AuCl (gold monochloride) in I4_1/amd, No. 141 / r²SCAN, averaged at 300 K / average hole effective mass 0.60 m_e
In6Te2Se7 in Cm, No. 8 / r²SCAN+rVV10, averaged at 300 K / average hole effective mass 1.339 m_e
CsH in Pm-3m / r²SCAN+rVV10, averaged at 300 K / average hole effective mass 0.54 m_e
PbBi2OS3 in P4/nmm / r²SCAN+rVV10, averaged at 300 K / average hole effective mass 0.38 m_e
Hg2InSe3I in P1, No. 1 / r²SCAN+rVV10, averaged at 300 K / average hole effective mass 0.71 m_e
YSeCl in Pmmn, No. 59 / r²SCAN+rVV10, averaged at 300 K / average hole effective mass 0.76 m_e
AgCuI2 in F-43m, No. 216 / r²SCAN+D4, averaged at 300 K / average hole effective mass 0.99 m_e
Ge2SiH in P-1, No. 2 / r²SCAN+rVV10, averaged at 300 K / average hole effective mass 0.47 m_e
ScHS in P-6m2, No. 187 / r²SCAN+D4, averaged at 300 K / average hole effective mass 0.16 m_e
PdTeBr2 in P-1 / r²SCAN+rVV10, averaged at 300 K / average hole effective mass 1.15 m_e
LiI3 in P4_2/m, No. 84 / r²SCAN+D4, averaged at 300 K / average hole effective mass 1.51 m_e
RhSeCl in P63mc / r²SCAN+rVV10, averaged at 300 K / average hole effective mass 2.22 m_e
Li5Cd2O4 in P2/c / a calculation of effective masses (r²SCAN on HSE06's structure, without spin-orbit coupling) / average hole effective mass 1.26 m_e / electron effective mass for density of states calculations 0.65 m_e / lightest principal electron mass 0.51 m_e / electron effective mass in the heaviest direction 0.65 m_e / vertical energy gap from the conduction band edge to the next band up 0.95 eV / m*_DOS,h 1.75 m_e
SnGeI4 in Pm, No. 6 / a calculation of effective masses (r²SCAN on HSE06+D3's structure, without spin-orbit coupling) / average hole effective mass 0.47 m_e / electron effective mass for density of states calculations 1.13 m_e / lightest principal electron mass 0.10 m_e / electron effective mass in the heaviest direction 25.31 m_e / vertical energy gap from the conduction band edge to the next band up 0.38 eV / m*_DOS,h 0.80 m_e
Sr3SnS4 in Cmc21 / r²SCAN, averaged at 300 K / average hole effective mass 0.21 m_e
PbBi12O20 in I23, No. 197 / r²SCAN, averaged at 300 K / average hole effective mass 1.31 m_e
InRhSe2Cl2 in P2_1/m, No. 11 / r²SCAN+rVV10, averaged at 300 K / average hole effective mass 0.49 m_e
AlS (aluminum monosulfide) in R3m, No. 160 / r²SCAN+rVV10, averaged at 300 K / average hole effective mass 0.76 m_e
Sn2TeCl2 in R-3m, No. 166 / r²SCAN+rVV10, averaged at 300 K / average hole effective mass 0.85 m_e
KMn4As3 in R-3m, No. 166 / r²SCAN+rVV10, averaged at 300 K / average hole effective mass 0.65 m_e
CdSiAs2 (cadmium silicon arsenide) in P-42c, No. 112 / a calculation of effective masses (r²SCAN on HSE06's structure, without spin-orbit coupling) / average hole effective mass 0.26 m_e / electron effective mass for density of states calculations 0.26 m_e / lightest principal electron mass 0.22 m_e / electron effective mass in the heaviest direction 0.27 m_e / vertical energy gap from the conduction band edge to the next band up 1.08 eV / m*_DOS,h 0.31 m_e
MgIn2Te4 (magnesium indium telluride) in I-42m, No. 121 / r²SCAN+rVV10, averaged at 300 K / average hole effective mass 0.56 m_e
Ba3Ti3O6(BO3)2 in P-62m / r²SCAN, averaged at 300 K / average hole effective mass 5.44 m_e
BaPbS2 in Pm, No. 6 / r²SCAN+rVV10, averaged at 300 K / average hole effective mass 0.43 m_e